Simulation summary

Cmcm CaPtO3(110)/Pca21 zirconia(110) interface | r²SCAN+rVV10 with HSE06 band edges | valence band offset E_v(CaPtO3) − E_v(ZrO2): 1.47 eV | conduction band offset E_c(CaPtO3) − E_c(ZrO2): -0.92 eV
Ge3Pb11 (space group R3m) | hybrid DFT (HSE06) | calculated band gap E_g: 0.00 eV
Zn2PBr (space group I-42d) | PBEsol+U | direction-averaged optical dielectric constant: 6.268 | long-wavelength refractive index n_∞ averaged over polarisation directions: 2.504 | birefringence Δn (n_e − n_o): 0.041
YMoB4 (space group Pbam) | DFT (r2SCAN) | ΔE_f: -0.67 eV per atom
ThNiSi (space group P63/mmc) | DFT (r2SCAN) | K_0: 128 GPa
Li3SbS4 (lithium thioantimonate) (space group P-43m) | hybrid DFT (HSE06) (remark: without LO-TO splitting) | maximum zone-center phonon frequency (no LO-TO splitting): 392 cm⁻¹
MgGa2SiN4 (space group Pmn21) | r²SCAN+rVV10 (remark: without LO-TO splitting) | maximum zone-center phonon frequency (no LO-TO splitting): 857 cm⁻¹
TlGdTe2 (space group R-3m) | hybrid DFT (HSE06) | optical dielectric constant: 8.67 | index of refraction (n): 2.94 | birefringence Δn: 0.074 | reflectance in the transparent region below the gap: 0.243 | electronic polarizability: 23.8 Å³ per formula unit
C24H32N2O4 (space group P-1) | r²SCAN+rVV10 | distance to the convex hull: 160 meV atom⁻¹ | cohesive energy per atom: 4.72 eV per atom | ρ: 1.33 g/cm³
C2H6O2N4 (space group P21/c) | r²SCAN+rVV10 | d_NN(H–N): 1.02 Å | d_NN(C–O): 1.24 Å
NaFe3(PO4)3 (space group C2/c) | r²SCAN+U | elastic stiffness C11: 216 GPa | elastic stiffness C12: 50.0 GPa | elastic stiffness C13: 82.1 GPa | elastic stiffness C22: 179 GPa | elastic stiffness C23: 68.0 GPa | elastic stiffness C33: 216 GPa
Sr3Ag2Au9 (space group Immm) | DFT (r2SCAN) | ΔE_f: -0.54 eV per atom